DFT results

Mo$_{3}$Ir$_{5}$ intermetallic [Amm2]; DFT-r2SCAN; cell volume V: 232.8 Å³; number of formula units Z: 2; volume per atom: 14.55 Å³
Fe$_{2}$PtNi intermetallic [Pmmm]; MACE-MPA-0 (machine-learned potential); cell volume V (4 atoms): 51.48 Å³
Ga3BNAs3 [Amm2]; DFT-r2SCAN; cell volume V (Z = 2): 276.5 Å³
C$_{5}$H$_{5}$ClISb [P2$_{1}$/m]; r2SCAN+D3(BJ)-ATM; cell volume V: 457.2 Å³; number of atoms in the cell: 26
tin bismuth selenide (SnBi$_{8}$Se) [R$\bar{3}$m]; r2SCAN+rVV10; cell volume V (hexagonal axes): 965.1 Å³; number of atoms in the cell: 30
MnP-type PdSi [Pnma]; MS0; cell volume V (8 atoms): 116.3 Å³
TaNbRu$_{2}$ intermetallic [P4/mmm]; PET-MAD-S 1.6 (machine-learned potential); cell volume V: 63.65 Å³; number of formula units Z: 1
Np2 O9 P2 [Cmce]; r2SCAN+U; cell volume V (Z = 4): 808.6 Å³
CaPd2Si [Pnma]; DFT-r2SCAN; cell volume V: 282.4 Å³; number of atoms in the cell: 16; volume per atom: 17.65 Å³
cerium cobalt silicide (CeCoSi$_{3}$) [I4mm]; DFT-r2SCAN; cell volume V (Z = 2): 160.3 Å³
A-type Lu$_{2}$O$_{3}$ [P$\bar{3}$m1]; DFT-PBEsol; cell volume V: 62.73 Å³; number of formula units Z: 1
ordered Zr$_{0.5}$Ti$_{0.5}$O$_{2}$ [Cmmm]; DFT-PBEsol; cell volume V: 138.0 Å³; number of atoms in the cell: 12; volume per atom: 11.50 Å³
Ge1 Ni1 Ti1 V1 [Pmn2$_{1}$]; DFT-r2SCAN; cell volume V (Z = 2): 109.4 Å³
CdHgS2 [P3m1]; PET-MAD-S 1.6 (machine-learned potential); cell volume V: 103.1 Å³; number of atoms in the cell: 4; volume per atom: 25.78 Å³
rhombohedral RaPbSe₂ [R3̄m]; PET-MAD-S 1.6 (machine-learned potential); cell volume V (hexagonal axes, 12 atoms): 417.9 Å³; volume per atom: 34.82 Å³
Al3 As2 Sb1 [Imm2]; DFT-PBE; cell volume V (Z = 2): 307.5 Å³